r2SCAN meta-GGA predicts that Ga on Al's site next to Sc on Al's site in wurtzite AlN [P63mc] (remark: at or just beyond a band edge in HSE06) has a transition level above valence band (0/-1) of 5.12 eV.
r2SCAN+rVV10 with HSE06 band edges predicts that a native Te interstitial (Te_{i}) in ordered Hg0.5Cd0.5Te [P3m1] has a transition level above valence band (+2/+1) of 0.06 eV, a transition level below conduction band (+2/+1) of 0.55 eV, a transition level above valence band (+1/0) of 0.33 eV and a transition level below conduction band (+1/0) of 0.28 eV.
HSE06 hybrid DFT gives substitutional Tl on the Pb site (TlPb) in Pb3ZrTi2O9 [Cm] (site 2a: 0.33 0 0.33) a transition level above valence band (+1/-1) of 0.59 eV and a transition level below conduction band (+1/-1) of 2.79 eV.
r2SCAN+rVV10 with HSE06 band edges gives substitutional N on the Te site (NTe) in Nb2SiTe4 [P21/c] (4e site (0.38, 0.52, 0.62)) a transition level above valence band (0/-1) of 0.24 eV and a transition level below conduction band (0/-1) of 0.14 eV.
DD-RSH-CAM predicts that N on the O site (NO) in Sr3P6O6N8 [P-3] has a transition level above valence band (+1/0) of 1.00 eV, a transition level below conduction band (+1/0) of 6.37 eV, a transition level above valence band (0/-1) of 2.35 eV and a transition level below conduction band (0/-1) of 5.02 eV.
PBE0 gives the complex formed by the O vacancy and substitutional Al on the Zr site (VO–AlZr) in monoclinic ZrO2 (remark: at or just beyond a band edge in HSE06) a transition level above valence band (-1/-2) of 5.65 eV and a transition level below conduction band (-1/-2) of 0.32 eV.
HSE06 hybrid DFT predicts that the Sb vacancy (VSb) in CdAlSbTe [R3m] (remark: further charges may be stable) has a transition level above valence band (-1/-2) of 1.13 eV, a transition level below conduction band (-1/-2) of 0.65 eV, a transition level above valence band (-2/-3) of 1.61 eV and a transition level below conduction band (-2/-3) of 0.17 eV.
r2SCAN+rVV10 with HSE06 band edges gives Al on the Zn site (AlZn) in AgZn2AlTe4 [I-42m] a transition level above valence band (+1/-1) of 1.93 eV and a transition level below conduction band (+1/-1) of 0.15 eV.
r2SCAN+rVV10 with HSE06 band edges gives Se on the Zn site (SeZn) in ordered Cd0.5Zn0.5Se [Pmn21] a transition level above valence band (+1/0) of 0.31 eV, a transition level below conduction band (+1/0) of 1.54 eV, a transition level above valence band (0/-2) of 1.35 eV and a transition level below conduction band (0/-2) of 0.49 eV.
HSE06 hybrid DFT gives B on Ga's site next to interstitial Ga in wurtzite GaN [P63mc] a transition level above valence band (+1/0) of 3.05 eV and a transition level below conduction band (+1/0) of 0.15 eV.
DD-RSH-CAM predicts that Ag vacancy in Ag2InBS4 [I-4] (site 2c at 0 0.5 0.25) has a transition level above valence band (0/-1) of 0.11 eV and a transition level below conduction band (0/-1) of 2.41 eV.
HSE06 hybrid DFT gives Al on Mg's site in MgZnS2 [P-4m2] a transition level above valence band (+1/0) of 3.75 eV and a transition level below conduction band (+1/0) of 0.06 eV.
HSE06 hybrid DFT predicts that the Sb vacancy (VSb) in TaRuSb [F-43m] has a transition level above valence band (-2/-3) of 1.14 eV.
HSE06 hybrid DFT gives the complex formed by interstitial Fe and a substitutional Au impurity (Fe_{i}–Au_{Si}) in diamond cubic Si (remark: at or just beyond a band edge in HSE06) a transition level above valence band (+2/+1) of -0.08 eV, a transition level below conduction band (+2/+1) of 1.23 eV, a transition level above valence band (-1/-2) of 1.18 eV and a transition level below conduction band (-1/-2) of -0.04 eV.
HSE06 hybrid DFT predicts that Zr on Y's site in delafossite YCuO2 [R-3m] has a transition level above valence band (+1/-1) of 3.05 eV and a transition level below conduction band (+1/-1) of 0.87 eV.
r2SCAN with HSE06 band edges gives substitutional Mg on the Ga site (MgGa) in ordered Sc0.25Ga0.75N [Cm] (site 2a: 0.24 0 0.9) a transition level above valence band (0/-1) of 0.61 eV and a transition level below conduction band (0/-1) of 2.77 eV.